Calculated properties

1. BaSb in P$\bar{6}$m2: r2SCAN+rVV10 (remark: without LO-TO splitting) highest phonon wavenumber at q = 0 (without LO–TO splitting) 130 1/cm
2. Ti3Ru3AsP2 in P-62c: r2SCAN+rVV10 density ρ 7.73 g/cc, E$_{coh}$ 6.01 eV per atom, electronic DOS g(E$_F$) 0.838 per eV per atom
3. Cs$_2$NbF$_6$ in P$\bar{3}$m1: r²SCAN highest phonon frequency ω$_{max}$ 587 1/cm, frequency of the highest longitudinal optical (LO) mode at the Γ point 587 1/cm, mean phonon frequency 202 1/cm, Θ$_D$ from the first moment of the phonon DOS 387 K, widest phononic band gap 91 1/cm, vibrational energy at 0 K 37.5 meV/atom
4. SmZrPt$_6$ (1 0 0) in Fm$\bar{3}$m: r²SCAN work function φ 4.65 eV
5. NbW$_2$AlN$_4$ in P3m1: PET-OMat-S (machine-learned potential) formation energy -0.54 eV per atom
6. ZrSi$_2$O$_6$ in C2/c, Si interstitial (Si$_\text{i}$), at the defect's most favorable μ limit: r2SCAN with HSE06 band edges formation energy for E$_F$ in the middle of the band gap 2.49 eV
7. La$_2$TiN$_3$ in C2/c: r²SCAN density ρ 6.34 g/cc, energy above the convex hull of competing phases 23 meV/atom, E$_{coh}$ 6.13 eV per atom, electronic DOS g(E$_F$) 0.36 per eV per atom
8. double perovskite La$_2$MgTiO$_6$, 600 K: r²SCAN third-order force as a percentage of the second-order force for classical thermal displacements 19, 100 × τ$_{4ph}$⁻¹/τ$_{total}$⁻¹ for heat-carrying modes 11, percentage contribution of tunneling to thermal conductivity 31
9. CS$_{14}$ in R$\bar{3}$m, external pressure of 3 GPa: HSE06+D3 minimum optical phonon frequency ω$_{min}$ at the Γ point (imaginary modes negative) 32.66 1/cm
10. crystalline Mo$_3$V gate on a-Al$_2$O$_3$, interfacial oxygen 4.5 nm⁻²: r2SCAN with HSE06 band edges (remark: a learned potential made the glass; doubtful) hole Schottky barrier 4.16 eV
11. Sr$_2$PdCu in R3m: GGA-PBEsol (remark: without LO-TO splitting) highest phonon wavenumber at q = 0 (without LO–TO splitting) 201 1/cm
12. SbI3 in P-31m, on the lattice of RuI3: BEEF-vdW theoretical E$_g$^dir 1.860 eV; vs experimental value: unstrained SbI3 (R-3): band gap 2.2 eV
13. ZnAl$_2$O$_4$ spinel, Al vacancy (VAl): HSE ε(3-/2-) − E$_v$ 2.20 eV, E$_c$ − ε(3-/2-) 3.79 eV
14. ZrNi4Sn in F-43m: r²SCAN pressure derivative of the highest mode frequency 4.2 cm-1/GPa, Grueneisen coefficient of the highest-lying vibrational mode 2.19, minimum phonon Gruneisen parameter with a low-frequency cutoff of 50 cm-1 1.5, K$_0$ 180 GPa
15. YRu$_2$BC in Cmcm, Mössbauer hyperfine parameters of 99Ru: r²SCAN Ru isomer shift δ (vs. Ru metal) -0.04 mm/s, e²qQ for Ru -0.28 mm/s, main component V$_{zz}$ of the EFG tensor at Ru -3.60 ×10²¹ V/m², electric field gradient asymmetry η at the ruthenium nucleus 0.31
16. Ca$_2$LaBi$_5$ in I4/mmm: r2SCAN+rVV10 hyperbolic bandwidth 0.00 eV, average interband dielectric loss factor ε″ over the 800–2500 nm band 28
17. LaAlNpO$_6$ in P$\bar{3}$1c: r2SCAN+U absolute value of the spin moment μ$_S$ at the Np site (SOC included) 0.98 μB, spin contribution to the total magnetic moment with SOC 0.94 μB per formula unit
18. Cd0.938Pb0.062S in P63mc, random alloy: r2SCAN+rVV10 avg. NN spacing (Cd–S) 2.54 angstrom, avg. NN spacing (Pb–S) 2.80 angstrom
19. TlCrBr$_4$ in C2/c: HSE maximum absolute local magnetic moment on Cr (atomic-sphere integration) 2.90 μB
20. MgAgSb in I$\bar{4}$c2, Ag-on-Mg antisite defect (AgMg): DD-RSH-CAM ε(-/0) − E$_v$ 0.00 eV, E$_c$ − ε(-/0) 0.15 eV
21. TiMoSeTe3 in P-1, neutral Cu interstitial, 24-atom cell: rVV10 (remark: doubtful: the average over energy may be far from the value at the Fermi level itself, and can even change the other way) electronic density of states near the Fermi level (within about 0.4 eV) 0.582 states/eV per atom
22. Ag3(SO4)Cl in P-43m: r²SCAN E_above_hull 34 meV/atom, E$_{coh}$ 3.57 eV per atom, density ρ 5.40 g/cc
23. CaCuAl in P$\bar{6}$2m: r²SCAN formation energy -0.25 eV per atom
24. La$_2$Ir$_2$Cu (1 0 0) in Immm, 8.6-Å-thick slab: HSE (remark: doubtful) electronic density of states near the Fermi level (within about 0.2 eV) 0.535 states/eV per atom
25. InV$_3$O$_9$ in C2/c, conduction electrons: r2SCAN + SOC max. power factor/τ (T = 300 K) 6.9 ×10¹⁰ W/(m K² s), max. power factor/τ (T = 900 K) 8.3 ×10¹⁰ W/(m K² s)
26. Y3Zn3Ge2 in Cmcm: r²SCAN main component V$_{zz}$ of the EFG tensor at Ge 4.89 ×10²¹ V/m², electric field gradient asymmetry η at the germanium nucleus 0.21, magnitude of the Ge quadrupole coupling constant 23.2 MHz, frequency of the uppermost Ge NQR line 3.85 MHz
27. K9Hg5TlTe5 in P1: r2SCAN+rVV10 bulk modulus 17 GPa
28. Y$_3$Al$_3$Si in Imm2: r²SCAN bulk modulus 73 GPa
29. CaHfNi$_4$Si$_4$ in P4/mmm: r²SCAN Ca 3d partial density of states at the Fermi level per eV per Ca atom 0.37, Hf 5d partial density of states at the Fermi level per eV per Hf atom 0.58, Ni 3d partial density of states at the Fermi level per eV per Ni atom 0.60, Si 3p partial density of states at the Fermi level per eV per Si atom 0.31
30. HfTaC$_2$ (10$\bar{1}$4) in R$\bar{3}$m, slab: large: learned potential, on a structure that it relaxed and DFT didn't E$_{ads}$ of CO (MLIP energy and geometry, no DFT relaxation) -0.662 eV
31. CaNi$_2$(P$_2$O$_7$)$_2$ in P1: r2SCAN+U occupation n_3d per Ni atom 8.1, barycentre of the filled part of the Ni 3d band referenced to the valence band edge E$_v$ -2.43 eV, occupation n_3p per P atom 1.1, barycentre of the filled part of the P 3p band referenced to the valence band edge E$_v$ -5.30 eV, occupation n_2p per O atom 5.0, barycentre of the filled part of the O 2p band referenced to the valence band edge E$_v$ -3.00 eV
32. Th$_3$ZrC$_4$ (01$\bar{1}$8) in R$\bar{3}$m: r²SCAN (remark: on (01−18), next to C and Th) N$_2$ dissociation barrier starting from the gas-phase molecule at the r2SCAN level 0.47 eV, DFT-r2SCAN reaction barrier for N$_2$ dissociation from the adsorbed molecular precursor 0.87 eV, N$_2$ dissociated-state energy with the fragments next to each other (r2SCAN meta-GGA) -2.53 eV